| Compound | Symmetry | Method | Quadrupole coupling size (In) [MHz] | Highest NQR line (In) [MHz] | Field gradient Vzz (Te) [×10²¹ V/m²] | Field gradient's asymmetry (Te) |
|---|---|---|---|---|---|---|
| InGdTe₂ | R-3m | r²SCAN+rVV10 | 15.8 | 2.63 | 5.05 | 0.00 |